First-principles data

Sn₅Mg₃ (space group P4/mmm, No. 123) by DFT-r2SCAN → volume of the unit cell (8 atoms) 195.7 Å³, volume per atom 24.46 Å³
In₂Ca₂SbAs (space group Pm, No. 6) by DFT-PBEsol → volume of the unit cell 171.5 Å³, number of atoms in the cell 6
Lu₂Ba₃O₆ (space group I4/mmm, No. 139) by DFT (LDA) → volume of the unit cell 376.2 Å³, number of formula units Z 2, volume per atom 17.10 Å³
Ca2ScRuO6 (space group P21/c) by DFT-r2SCAN → volume of the unit cell 236.6 Å³, number of atoms in the cell 20
Zr₄C₂O (space group C2/m, No. 12) by r2SCAN+rVV10 → volume of the unit cell (Z = 2) 202.0 Å³
W₃BaNaK₃O₁₂ (space group Ia3̄, No. 206) by DFT-r2SCAN → volume of the unit cell 2856 Å³, number of formula units Z 8
SrLiH₂I (space group P4mm, No. 99) by DFT-r2SCAN → volume of the unit cell (5 atoms) 111.2 Å³
Hg3Zn5S7Se (space group P3m1) by DFT-r2SCAN → volume of the unit cell 356.3 Å³, number of formula units Z 1
Al₂Cu₂Pt (space group R3m, No. 160) by AM05 → volume of the unit cell (hexagonal axes, 15 atoms) 203.6 Å³, volume per atom 13.57 Å³
EuNbO3 (space group Imma) by DFT-r2SCAN → volume of the unit cell 259.2 Å³, number of formula units Z 4
B3 AlSb by DFT-PBEsol → volume of the unit cell (8 atoms) 234.7 Å³
IrB (space group Cmcm, No. 63) by HSEsol → volume of the unit cell (8 atoms) 87.62 Å³, volume per atom 10.95 Å³
Al₂In₂SSe₃ (space group P3m1, No. 156) by PBE+D3(BJ) → volume of the unit cell 206.6 Å³, number of formula units Z 1
Sn₃K₆As₅ (space group Pmmn, No. 59) by r2SCAN+rVV10 → volume of the unit cell (56 atoms) 1712 Å³
Cr₃Mo₅ (space group Cmmm, No. 65) by DFT-r2SCAN → volume of the unit cell (Z = 2) 228.0 Å³, volume per atom 14.25 Å³
CuPt₅ (space group P4/mmm, No. 123) by PET-OMat-S (machine-learned potential) → volume of the unit cell 89.98 Å³, number of atoms in the cell 6
ReC (space group Pm-3m) by DFT-r2SCAN → volume of the unit cell 69.42 Å³, number of atoms in the cell 6
AuTi₆Te₂ (space group P6̄2m, No. 189) by DFT-HSE06 → volume of the unit cell 162.9 Å³, number of formula units Z 1
orthorhombic SnTi₃ by HISS → volume of the unit cell (Z = 4) 278.7 Å³
Pt₃YAs (space group I4mm, No. 107) by MACE-MPA-0 (machine-learned potential) → volume of the unit cell 187.1 Å³, number of formula units Z 2, volume per atom 18.71 Å³
CdHgS2 (space group Pmc21) by r2SCAN+D3(BJ)-ATM → volume of the unit cell (8 atoms) 203.3 Å³
AlZnMg (space group P6̄2m, No. 189) by DFT-HSE06 → volume of the unit cell 162.7 Å³, number of formula units Z 3, volume per atom 18.08 Å³
Mg₂CaSb₂ (space group P3̄m1, No. 164) by DFT (LDA) → volume of the unit cell (Z = 1) 133.8 Å³
Zn2Ni3O8 (space group C2/m) by r2SCAN+U → volume of the unit cell 251.9 Å³, number of formula units Z 2
α-Zn₃P₂ by OFR2 → volume of the unit cell 719.6 Å³, number of formula units Z 8, volume per atom 17.99 Å³
CdMg₃S₄ (space group P4̄3m, No. 215) by DFT-r2SCAN → volume of the unit cell 186.6 Å³, number of formula units Z 1, volume per atom 23.32 Å³
EuB6 (space group Pm-3m) by DFT-PBEsol → volume of the unit cell 70.21 Å³, number of formula units Z 1, volume per atom 10.03 Å³
AgScSrS₃ (space group Cmcm, No. 63) by MACE-MPA-0+D3(BJ) (machine-learned potential) → volume of the unit cell (Z = 4) 493.3 Å³, volume per atom 20.55 Å³
ZrMgY₂O₆ (space group P2₁/c, No. 14) by DFT-PBE → volume of the unit cell 248.6 Å³, number of formula units Z 2
Sn3MgO4 (space group P-1) by DFT-r2SCAN → volume of the unit cell 281.8 Å³, number of atoms in the cell 16
Mg₂B₂C (space group C2/m, No. 12) by DFT-HSE06 (remark: doubtful) → volume of the unit cell (Z = 2) 132.3 Å³, volume per atom 13.23 Å³
VTiZrSe₆ (space group Cm, No. 8) by vdW-DF2 → volume of the unit cell 471.4 Å³, number of atoms in the cell 18, volume per atom 26.19 Å³